Calculated properties

formula, symmetry, method, unit cell volume [Å³], number of atoms in the cell
Ta5Sb4, I4/m, PET-MAD-S 1.6 (machine-learned potential), 378.6, 18